First-principles data

At the a dielectric-dependent hybrid + SOC level, the KNbO3/Na0.5K0.5TaO3 heterojunction, coherently strained to (001)-oriented BaHf0.25Ti0.75O3 shows a band offset VBM(KNbO3) − VBM(K0.5Na0.5TaO3) of 0.182 eV, a calculated energy gap of KNbO3 of 2.815 eV and a calculated energy gap of Na0.5K0.5TaO3 of 3.750 eV.

According to r2SCAN+U, triclinic MgCoSn2V3(PO4)6 [#1] has a formation energy per atom of -2.4 eV per atom.

At the r2SCAN with HSE06 band edges level, a P monovacancy in pseudocubic Si3P4 [#215] shows a ZPL of the conduction-band-to-defect transition (initial charge state +1) of 0.60 eV, a Franck-Condon shift d_FC for capture of an electron by a center of charge +1 of 0.22 eV, an average phonon energy for electron capture in charge state +1 of 27 meV, a lower bound to the Huang-Rhys S factor for electron capture at a centre in charge state +1 of 8.1, a configuration-coordinate crossing-point barrier for electron capture by the +1 charge state of 0.17 eV and a PL band maximum ħω_max for radiative capture of a CBM electron in charge state +1 of 0.39 eV.

At the SCAN+rVV10 level, trigonal Hf3MoC2Si2 [#156] shows an electronic DOS in a window of about ±0.2 eV centered on the Fermi energy of 0.313 states/eV per atom.

At the r2SCAN+rVV10 level, monoclinic CaYIn2Te4 [#10] shows a CIELAB lightness L* of 66, a CIELAB a* of -2, a CIELAB yellow-blue coordinate b* of 0.00 and a CIELAB chroma C* of 2.

According to r2SCAN meta-GGA, orthorhombic ZrAgAl [#63] has an elastic stiffness constant C44 of 62.9 GPa, an elastic stiffness constant C55 of 96.0 GPa and an elastic stiffness constant C66 of 22.4 GPa.

According to r2SCAN meta-GGA, orthorhombic TiNb2Sb [#40] has a titanium 3d density of states at the Fermi energy per eV per titanium atom of 1.67, a niobium 4d density of states at the Fermi energy per eV per niobium atom of 1.22, an antimony 5s density of states at the Fermi energy per eV per antimony atom of 0.023 and an antimony 5p density of states at the Fermi energy per eV per antimony atom of 0.14.

According to r2SCAN meta-GGA, Ni3C [Pnma] has a CIELAB lightness L* of 79, a CIELAB a* of 2, a CIELAB yellow-blue coordinate b* of 5 and a CIELAB chroma C* of 6.

According to r2SCAN meta-GGA, BaZn(BO3)F [P-6] has a square root of the per-axis mean-square displacement (MSD) of Ba at 0 K of 0.038 angstrom, a square root of the per-axis mean-square displacement (MSD) of Zn at 0 K of 0.043 angstrom, a square root of the per-axis mean-square displacement (MSD) of B at 0 K of 0.053 angstrom, a square root of the per-axis mean-square displacement (MSD) of O at 0 K of 0.061 angstrom and a square root of the per-axis mean-square displacement (MSD) of F at 0 K of 0.078 angstrom.

At the r2SCAN+rVV10 level, monoclinic C10H6O4 [#14] shows an average Bader charge of C of 0.39 e, an average Bader charge of H of 0.13 e and an average Bader charge of O of -1.17 e.

At the r2SCAN meta-GGA level, tetragonal MgHgSi2P4 [#82] shows a phononic thermal conductivity κ_ph parallel to the crystallographic a axis at 300 K from the BTE at the r2SCAN level of 7.28 W/(m·K), a component of the lattice thermal conductivity tensor along b at 300 K (DFT-r2SCAN, BTE) of 7.28 W/(m·K), a c-axis lattice thermal conductivity at 300 K from the Boltzmann transport equation with r2SCAN of 7.10 W/(m·K), a MFP below which phonons contribute 50% of κ_lat at 300 K (r²SCAN, BTE) of 182.9 nm, a mean κ_lat at 300 K with no phonon–isotope scattering (r2SCAN phonon BTE) of 7.32 W/(m·K) and a r2SCAN BTE 4ph share of heat-carrying phonon scattering at T = 300 K of 15.2 %.

At the r2SCAN meta-GGA level, tetragonal Ti4RhIn3 [#123] shows a rhodium electric field gradient (V_zz) of 1.00 ×10²¹ V/m² and a η of the EFG at Rh of 0.00.

According to HSE06 + SOC, holes in triclinic CaBi6O4(PO4)4 [#2] (remark: The holes are so heavy that they may hop rather than move in bands, which the calculation assumes) has a S (300 K, doping 1e+18 cm⁻³) of 721 μV K⁻¹, a S (300 K, doping 1e+19 cm⁻³) of 523 μV K⁻¹, a S (300 K, doping 1e+20 cm⁻³) of 325 μV K⁻¹ and a S (300 K, doping 1e+21 cm⁻³) of 128 μV K⁻¹.

At the r2SCAN meta-GGA level, orthorhombic SmRhZn [#62] shows a r.m.s. band velocity at the Fermi level of 0.49 ×10⁶ m/s, an ω_log of 11 meV, a ħω̄_2 of 13 meV, an EPC constant λ × second moment of the phonon energy ⟨ω²⟩ of 67 meV², a phonon energy ħω where cumulative λ(ω) reaches λ/2 of 12 meV and a maximum phonon energy of 23 meV.

At the r2SCAN meta-GGA level, rhombohedral Ga3Sn(BO3)4 [#155] shows a gallium 4s occupation number per atom of 0.5, a barycentre of the filled part of the Ga 4s band referenced to the valence band edge E_v of -8.67 eV, a gallium 4p occupation number per atom of 0.8, a barycentre of the filled part of the Ga 4p band referenced to the valence band edge E_v of -6.51 eV, a tin 5s occupation number per atom of 1.4 and a barycentre of the filled part of the Sn 5s band referenced to the valence band edge E_v of -5.47 eV.

At the r2SCAN meta-GGA level, orthorhombic SrMn6Ge6 [#65] shows an incompressibility of 62 GPa.

According to r2SCAN+U, Mg6ZnVO8 [P4/mmm] (remark: without LO-TO splitting) has a highest optical phonon frequency at Γ of 634 cm-1.

At the r2SCAN+rVV10 level, rhombohedral Cu2PtBr6 [#148] shows a Cu–Br nearest-neighbor distance of 2.34 angstrom and a Pt–Br nearest-neighbor distance of 2.51 angstrom.

According to r2SCAN meta-GGA, orthorhombic La2CuGe6 [#38] has a C_abs/V of a small sphere in water (400–700 nm) of 15 μm²/μm³ and a C_abs/V of a small sphere in water (700–1350 nm) of 3.9 μm²/μm³.

At the HSE06 + SOC level, holes in Sr7CaPd2O12 [R32] shows a largest ratio of power factor to scattering time at 300 K of 6.0 ×10¹⁰ W/(m K² s), a largest ratio of power factor to scattering time at 600 K of 12 ×10¹⁰ W/(m K² s) and a largest ratio of power factor to scattering time at 900 K of 16 ×10¹⁰ W/(m K² s).

According to r2SCAN+rVV10, amorphous Al0.65Ta0.35O1.85 (remark: a learned potential made the glass; this method failed its lab check; its conductivities tend to be low) has an Allen–Feldman thermal conductivity κ_AF at 300 K of 0.841 W/(m·K) and a thermal diffusivity α at 300 K of 0.365 mm²/s.

According to r2SCAN+rVV10, orthorhombic BaAu2GeSe4 [#23] (T/K = 300) has an a-axis lattice thermal conductivity of a single 100 nm grain of 1.2 W/(m·K), a κ_L along b in a single 100 nm grain of 0.39 W/(m·K) and a κ_L along c in a single 100 nm grain of 0.82 W/(m·K).

At the r2SCAN meta-GGA level, orthorhombic SrSn [#62] shows a R at λ = 450 nm of 43 %, a R at λ = 550 nm of 46 %, a R at λ = 633 nm of 48 % and a R at λ = 650 nm of 47 %.

At the r2SCAN+U level, tetragonal SnGeVO6 [#102] shows a vibrational Helmholtz energy A_vib at 50 K of 77 meV atom⁻¹, a vibrational Helmholtz energy A_vib at 100 K of 76 meV atom⁻¹, a vibrational Helmholtz energy A_vib at 200 K of 70 meV atom⁻¹, a vibrational Helmholtz energy A_vib at 298 K of 58 meV atom⁻¹, a vibrational Helmholtz energy A_vib at 600 K of -14 meV atom⁻¹ and a vibrational Helmholtz energy A_vib at 1000 K of -164 meV atom⁻¹.